## La(CO3)F in P-62m, calcium dopant on a lanthanum site (Ca(La))
r²SCAN with HSE06 band edges results
remark: further charges may be stable; The perfect crystal gains by a distortion that a defect or a carrier set off in another calculation, so it is probably unstable at 0 K, and these numbers are for the undistorted form
zero-phonon transition energy for electron capture by the q = 0 defect: 5.35 eV
reorganisation energy λ for electron capture by a centre of charge 0: 1.35 eV
mean energy of the phonons coupled to electron capture by a center of charge 0: 85 meV
classical NMP barrier (e⁻ capture, initial charge state 0): 2.94 eV
emission maximum assuming radiative electron capture by a center of charge 0: 3.99 eV
FWHM at 300 K of the luminescence from electron capture by a centre of charge 0: 0.83 eV

## Ni4Be2Si in I4/mmm
r²SCAN results
density: 6.98 g/cm^3
decomposition energy (negative if stable): 130 meV per atom
cohesive energy: 4.77 eV/atom
density of states at the Fermi level: 0.39 per eV per atom

## Sr2CaPbTe4 in P2/m
BEEF-vdW results
lowest Γ-point phonon frequency excluding acoustic modes (imaginary reported as negative): 36.27 cm⁻¹

## MgSn3O4 in I4mm
SevenNet-0+D3(BJ) (machine-learned potential) results
E_f: -1.61 eV/atom